Calculated properties

With r2SCAN+rVV10, we obtain for C15H13ClN2O2 (P-1) an electron density-of-states effective mass of 8.0 mₑ, an effective density of states at the conduction band edge at 300 K of 5.7e+20 cm^-3, a CB1–CB2 separation of 0.02 eV, a m_h* of 5.3 mₑ, a hole DOS effective mass of 7.1 mₑ and a hole effective density of states (Nv) at 300 K of 4.8e+20 cm^-3.
Calculations on alpha-HgNa with DFT-r2SCAN yield an elastic constant C44 of 10.5 GPa, an elastic constant C55 of 8.2 GPa and an elastic constant C66 of 8.8 GPa.